{"formula": "InMo3Te3", "sg": "P63/m", "case": "holes", "xc": "r²SCAN + spin-orbit coupling", "remark": "The undoped crystal's own electrons and holes change the coefficient by 10 μV/K or more up to 10²⁰ per cm³ at 300 K, up to 10²⁰ at 600 K and up to 10²⁰ at 900 K, and the second set's often at heavier doping and lower temperature too. Those values, of which some even have their sign reversed, hang on the overlap, and on giving electrons and holes the same relaxation time. r2SCAN can close a real gap", "thermoelectric power (TEP) at 300 K with doping of 1e+18 per cubic centimetre [μV/K]": 22, "thermoelectric power (TEP) at 300 K with doping of 1e+19 per cubic centimetre [μV/K]": 24, "thermoelectric power (TEP) at 300 K with doping of 1e+20 per cubic centimetre [μV/K]": 3, "thermoelectric power (TEP) at 300 K with doping of 1e+21 per cubic centimetre [μV/K]": -15}
{"formula": "Mg3Se2S", "sg": "Immm, no. 71", "case": "valence-band holes", "xc": "r²SCAN + spin-orbit coupling", "thermoelectric power (TEP) at 300 K with doping of 1e+18 per cubic centimetre [μV/K]": 550, "thermoelectric power (TEP) at 300 K with doping of 1e+19 per cubic centimetre [μV/K]": 356, "thermoelectric power (TEP) at 300 K with doping of 1e+20 per cubic centimetre [μV/K]": 185, "thermoelectric power (TEP) at 300 K with doping of 1e+21 per cubic centimetre [μV/K]": 61}